Computed values

crystal  symmetry  theory  result
Tl2PoBr6  P21/c  r2SCAN+rVV10  Tl-site V_zz -3.36 ×10²¹ V/m²; Tl quadrupolar asymmetry parameter η_Q 0.80; Po-site V_zz -1.53 ×10²¹ V/m²; Po quadrupolar asymmetry parameter η_Q 0.94
gallium bismide (GaBi)  P4/nmm  r2SCAN+rVV10  Ga-site V_zz -1.89 ×10²¹ V/m²; Ga quadrupolar asymmetry parameter η_Q 0.00; absolute value of eQV_zz/h at the gallium nucleus 7.83 MHz; highest Ga NQR frequency 3.92 MHz; Bi-site V_zz -23.7 ×10²¹ V/m²; Bi quadrupolar asymmetry parameter η_Q 0.00
Lu2Ta2O7Cl2  C2/m  r2SCAN meta-GGA  Lu-site V_zz -3.31 ×10²¹ V/m²; Lu quadrupolar asymmetry parameter η_Q 0.96; absolute value of eQV_zz/h at the lutetium nucleus 280 MHz; highest Lu NQR frequency 54.0 MHz; Ta-site V_zz 11.3 ×10²¹ V/m²; Ta quadrupolar asymmetry parameter η_Q 0.02
MnAu6In  C2/m  r2SCAN meta-GGA  Mn-site V_zz 0.80 ×10²¹ V/m²; Mn quadrupolar asymmetry parameter η_Q 0.20; absolute value of eQV_zz/h at the manganese nucleus 6.38 MHz; highest Mn NQR frequency 1.90 MHz; In-site V_zz -3.09 ×10²¹ V/m²; In quadrupolar asymmetry parameter η_Q 0.54
Gd3Mg3HgGa2  P-62m  r2SCAN meta-GGA  Gd-site V_zz -11.0 ×10²¹ V/m²; Gd quadrupolar asymmetry parameter η_Q 0.90; absolute value of eQV_zz/h at the gadolinium nucleus 338 MHz; highest Gd NQR frequency 190 MHz; Mg-site V_zz 0.04 ×10²¹ V/m²
Zr2Cu5Al  Pbam  r2SCAN meta-GGA  Zr-site V_zz -2.12 ×10²¹ V/m²; Zr quadrupolar asymmetry parameter η_Q 0.47; absolute value of eQV_zz/h at the zirconium nucleus 9.03 MHz; highest Zr NQR frequency 2.61 MHz; Al-site V_zz 2.31 ×10²¹ V/m²; Al quadrupolar asymmetry parameter η_Q 0.29
MgAg5Al2  I4/mmm  r2SCAN meta-GGA  Mg-site V_zz -0.50 ×10²¹ V/m²; Mg quadrupolar asymmetry parameter η_Q 0.00; absolute value of eQV_zz/h at the magnesium nucleus 2.38 MHz; highest Mg NQR frequency 0.715 MHz; Al-site V_zz -0.71 ×10²¹ V/m²; Al quadrupolar asymmetry parameter η_Q 0.85
nickel sulphate (NiSO4)  P2_1/m  r2SCAN+U+rVV10  Ni-site V_zz 2.22 ×10²¹ V/m²; Ni quadrupolar asymmetry parameter η_Q 0.46; absolute value of eQV_zz/h at the nickel nucleus 8.68 MHz; highest Ni NQR frequency 4.49 MHz; S-site V_zz -2.84 ×10²¹ V/m²; S quadrupolar asymmetry parameter η_Q 0.88
titanium(III) chloride (TiCl3)  C2/m  r2SCAN+U+rVV10  Ti-site V_zz 6.59 ×10²¹ V/m²; Ti quadrupolar asymmetry parameter η_Q 0.01; absolute value of eQV_zz/h at the titanium nucleus 39.3 MHz; highest Ti NQR frequency 8.43 MHz
C10H13AgO2S2  P-1  r2SCAN+rVV10  Ag-site V_zz -6.34 ×10²¹ V/m²; Ag quadrupolar asymmetry parameter η_Q 0.81
BaSr2MgO  P4/mmm  r2SCAN+rVV10  O-site V_zz 0.78 ×10²¹ V/m²; O quadrupolar asymmetry parameter η_Q 0.00; absolute value of eQV_zz/h at the oxygen nucleus 0.484 MHz; highest O NQR frequency 0.145 MHz
ordered Sr0.5Ca0.5S  P6_3/mmc  r2SCAN+rVV10  Sr-site V_zz -4.40 ×10²¹ V/m²; Sr quadrupolar asymmetry parameter η_Q 0.00; absolute value of eQV_zz/h at the strontium nucleus 32.4 MHz; highest Sr NQR frequency 5.41 MHz; Ca-site V_zz 0.24 ×10²¹ V/m²; Ca quadrupolar asymmetry parameter η_Q 0.00
SrGa3CmO7  Cmm2  r2SCAN meta-GGA  Sr-site V_zz -8.39 ×10²¹ V/m²; Sr quadrupolar asymmetry parameter η_Q 0.42; absolute value of eQV_zz/h at the strontium nucleus 61.9 MHz; highest Sr NQR frequency 10.2 MHz
La3Ag2Ga4  C2/m  r2SCAN meta-GGA  Ag-site V_zz 17.6 ×10²¹ V/m²; Ag quadrupolar asymmetry parameter η_Q 0.05
Cs2NbBr5Cl  I4mm  r2SCAN+rVV10  Cs-site V_zz -2.00 ×10²¹ V/m²; Cs quadrupolar asymmetry parameter η_Q 0.62; absolute value of eQV_zz/h at the cesium nucleus 0.166 MHz; highest Cs NQR frequency 0.034 MHz; Nb-site V_zz 10.1 ×10²¹ V/m²; Nb quadrupolar asymmetry parameter η_Q 0.00
La2EuPt3Pb3  Amm2  r2SCAN meta-GGA  La-site V_zz -4.44 ×10²¹ V/m²; absolute value of eQV_zz/h at the lanthanum nucleus 22.1 MHz; highest La NQR frequency 4.72 MHz; Eu-site V_zz 2.73 ×10²¹ V/m²
Li2CaGeCl6  C2/c  r2SCAN+rVV10  Li-site V_zz -0.045 ×10²¹ V/m²; Li quadrupolar asymmetry parameter η_Q 0.08; absolute value of eQV_zz/h at the lithium nucleus 0.043 MHz; highest Li NQR frequency 0.022 MHz; Ca-site V_zz 0.67 ×10²¹ V/m²; Ca quadrupolar asymmetry parameter η_Q 0.05
BaMg9Pt2  I4_1/amd  r2SCAN meta-GGA  Ba-site V_zz -1.69 ×10²¹ V/m²; Ba quadrupolar asymmetry parameter η_Q 0.00; absolute value of eQV_zz/h at the barium nucleus 9.67 MHz; highest Ba NQR frequency 4.83 MHz
YRhCuGe2  I-4m2  r2SCAN meta-GGA  Y-site V_zz -0.66 ×10²¹ V/m²; Y quadrupolar asymmetry parameter η_Q 0.00; Rh-site V_zz -1.88 ×10²¹ V/m²; Rh quadrupolar asymmetry parameter η_Q 0.00; Cu-site V_zz 1.91 ×10²¹ V/m²; Cu quadrupolar asymmetry parameter η_Q 0.00
RaHf(PO4)2  C2/m  r2SCAN meta-GGA  Ra-site V_zz -12.5 ×10²¹ V/m²; Ra quadrupolar asymmetry parameter η_Q 0.07; Hf-site V_zz -13.4 ×10²¹ V/m²; Hf quadrupolar asymmetry parameter η_Q 0.36; absolute value of eQV_zz/h at the hafnium nucleus 1088 MHz; highest Hf NQR frequency 230 MHz
WRu4Al3  I4/mmm  r2SCAN meta-GGA  W-site V_zz -1.97 ×10²¹ V/m²; W quadrupolar asymmetry parameter η_Q 0.00; Ru-site V_zz 1.99 ×10²¹ V/m²; Ru quadrupolar asymmetry parameter η_Q 0.77; absolute value of eQV_zz/h at the ruthenium nucleus 22.1 MHz; highest Ru NQR frequency 6.08 MHz
DyCuAs2  P4/nmm  r2SCAN meta-GGA  Cu-site V_zz 0.97 ×10²¹ V/m²; Cu quadrupolar asymmetry parameter η_Q 0.00; absolute value of eQV_zz/h at the copper nucleus 5.14 MHz; highest Cu NQR frequency 2.57 MHz
V2Rh2Au  P4/mbm  r2SCAN meta-GGA  V-site V_zz 4.68 ×10²¹ V/m²; V quadrupolar asymmetry parameter η_Q 0.43; absolute value of eQV_zz/h at the vanadium nucleus 5.89 MHz; highest V NQR frequency 1.24 MHz; Rh-site V_zz -1.40 ×10²¹ V/m²; Rh quadrupolar asymmetry parameter η_Q 0.62
Ca2CoO4  Immm  r2SCAN+U  Ca-site V_zz -1.99 ×10²¹ V/m²; Ca quadrupolar asymmetry parameter η_Q 0.15; absolute value of eQV_zz/h at the calcium nucleus 1.96 MHz; highest Ca NQR frequency 0.420 MHz; Co-site V_zz -11.8 ×10²¹ V/m²; Co quadrupolar asymmetry parameter η_Q 0.63